Cd3Pt4Zn [I4/mmm] by HSE12 -> cell volume V 261.7 Å³, number of formula units Z 2
Pb2Ca [Pnma, No. 62] by r²SCAN -> cell volume V (Z = 8) 742.6 Å³